DFT results

triclinic RuLaCa2O6 [P-1, triclinic]; r²SCAN; E_hull: 0.0 meV per atom; cohesive energy: 5.86 eV atom⁻¹; density: 5.21 g/cm3
hexagonal ThRaN2 [P63/mmc, hexagonal]; r²SCAN; E_hull: 0.0 meV per atom; cohesive energy: 5.53 eV atom⁻¹; density: 9.86 g/cm3; ΔE_f with SOC: -1.290 eV atom⁻¹
triclinic ZrNa2Ge2O7 [P-1, triclinic]; r²SCAN; E_hull: 0.0 meV per atom; cohesive energy: 5.34 eV atom⁻¹; density: 4.06 g/cm3
tetragonal CaHfAs2O8 [I-4m2, tetragonal]; r²SCAN; E_hull: 19 meV per atom; cohesive energy: 5.46 eV atom⁻¹; density: 5.61 g/cm3; ΔE_f with SOC: -2.380 eV atom⁻¹
orthorhombic Li2OHI [Pnma, orthorhombic]; r²SCAN; E_hull: 0.0 meV per atom; cohesive energy: 3.48 eV atom⁻¹; density: 2.74 g/cm3; ΔE_f with SOC: -1.559 eV atom⁻¹
tetragonal MoVCrO6 [P42nm, tetragonal]; r2SCAN+U; E_hull: 0.0 meV per atom; density: 5.27 g/cm3
Na3Rh3PuS8 [R-3m]; r²SCAN; E_hull: 56 meV per atom; cohesive energy: 4.18 eV atom⁻¹; density: 5.02 g/cm3; ΔE_f with SOC: -1.089 eV atom⁻¹
orthorhombic Ba5HB3O9 [C2221, orthorhombic]; r²SCAN; E_hull: 0.0 meV per atom; cohesive energy: 6.00 eV atom⁻¹; density: 4.81 g/cm3
trigonal Mn2AgRb3Br8 [P-3m1, trigonal]; r2SCAN+U+rVV10; E_hull: 64 meV per atom; density: 3.84 g/cm3
Li3(N2H4)(BH4)3 [P21]; r²SCAN; E_hull: 94 meV per atom; cohesive energy: 3.25 eV atom⁻¹; density: 0.82 g/cm3
monoclinic PdNa2Br6 [P21/c, monoclinic]; r2SCAN+rVV10; E_hull: 0.0 meV per atom; cohesive energy: 2.71 eV atom⁻¹; density: 4.44 g/cm3
monoclinic TcTl2I4Br2 [C2/m, monoclinic]; r2SCAN+rVV10; E_hull: 0.0 meV per atom; cohesive energy: 2.82 eV atom⁻¹; density: 6.32 g/cm3; ΔE_f with SOC: -0.537 eV atom⁻¹
monoclinic Er2Na3SbTe6 [C2/m, monoclinic]; r2SCAN+rVV10 (remark: 4f levels left out); E_hull: 4 meV per atom; density: 5.81 g/cm3; ΔE_f with SOC: -1.194 eV atom⁻¹
Bi14CrO24 [P1]; r²SCAN; E_hull: 0.0 meV per atom; cohesive energy: 4.03 eV atom⁻¹; density: 8.53 g/cm3; ΔE_f with SOC: -1.210 eV atom⁻¹
rhombohedral AcLiNI [R3m, rhombohedral]; r2SCAN+rVV10; E_hull: 26 meV per atom; cohesive energy: 4.26 eV atom⁻¹; density: 6.18 g/cm3; ΔE_f with SOC: -1.327 eV atom⁻¹
triclinic Mn3OF5 [P-1, triclinic]; r2SCAN+U; E_hull: 42 meV per atom; density: 4.17 g/cm3
Ti2FePtSb2 [I-42d]; r²SCAN; E_hull: 0.0 meV per atom; cohesive energy: 4.83 eV atom⁻¹; density: 8.93 g/cm3; ΔE_f with SOC: -0.686 eV atom⁻¹
monoclinic CsICl6 [C2/c, monoclinic]; r2SCAN+rVV10; E_hull: 0.0 meV per atom; cohesive energy: 2.15 eV atom⁻¹; density: 3.31 g/cm3; ΔE_f with SOC: -0.882 eV atom⁻¹
triclinic Ag2C2O5 [P1, triclinic]; r²SCAN; E_hull: 80 meV per atom; cohesive energy: 4.85 eV atom⁻¹; density: 4.84 g/cm3
trigonal Ga2Ca2O2Se3 [P-3m1, trigonal]; r2SCAN+rVV10; E_hull: 70 meV per atom; cohesive energy: 4.59 eV atom⁻¹; density: 4.35 g/cm3
monoclinic NpNaKO3 [P21/m, monoclinic]; r2SCAN+U; E_hull: 69 meV per atom; density: 5.83 g/cm3
triclinic C15H17FeI2N2O3 [P-1, triclinic]; r2SCAN+rVV10; E_hull: 259 meV per atom; cohesive energy: 4.70 eV atom⁻¹; density: 2.23 g/cm3; ΔE_f with SOC: -0.166 eV atom⁻¹
orthorhombic HgAg2SeCl2 [Cmc21, orthorhombic]; r2SCAN+rVV10; E_hull: 29 meV per atom; cohesive energy: 2.59 eV atom⁻¹; density: 6.56 g/cm3; ΔE_f with SOC: -0.518 eV atom⁻¹
hexagonal ZnK3CsSb2 [P63/mmc, hexagonal]; r2SCAN+rVV10; E_hull: 3 meV per atom; cohesive energy: 2.11 eV atom⁻¹; density: 3.29 g/cm3; ΔE_f with SOC: -0.568 eV atom⁻¹
triclinic C12H18CdN10O10P2 [P-1, triclinic]; r2SCAN+rVV10; E_hull: 193 meV per atom; cohesive energy: 4.72 eV atom⁻¹; density: 2.06 g/cm3
chopinite Mg3P2O8 [P21/c, monoclinic]; r²SCAN; E_hull: 0.0 meV per atom; cohesive energy: 5.52 eV atom⁻¹; density: 3.06 g/cm3 [measured: density = 2.76 g/cm³ (farringtonite, calculated from X-ray cell)]
KCe2PaO6(O2) [P2/m]; r²SCAN; E_hull: 74 meV per atom; cohesive energy: 6.35 eV atom⁻¹; density: 6.54 g/cm3; ΔE_f with SOC: -3.201 eV atom⁻¹
monoclinic C12H12Br4N2O4 [C2/c, monoclinic]; r2SCAN+rVV10; E_hull: 307 meV per atom; cohesive energy: 4.57 eV atom⁻¹; density: 2.46 g/cm3
trigonal CuPtCsH6 [P312, trigonal]; r²SCAN; E_hull: 58 meV per atom; cohesive energy: 2.90 eV atom⁻¹; density: 5.37 g/cm3; ΔE_f with SOC: -0.209 eV atom⁻¹
tetragonal WScMnO6 [P42nm, tetragonal]; r2SCAN+U; E_hull: 34 meV per atom; density: 6.20 g/cm3
monoclinic GaGdGe2O7 [P21/c, monoclinic]; r²SCAN; E_hull: 2 meV per atom; cohesive energy: 5.50 eV atom⁻¹; density: 6.02 g/cm3
monoclinic ZnKSbTe3 [P21/m, monoclinic]; r2SCAN+rVV10; E_hull: 14 meV per atom; cohesive energy: 2.72 eV atom⁻¹; density: 4.96 g/cm3; ΔE_f with SOC: -0.562 eV atom⁻¹